{"formula": "AuBiOSe", "sg": "P4/nmm", "xc": "r2SCAN meta-GGA", "unit cell volume [Å³]": 152.5, "number of atoms in the cell": 8}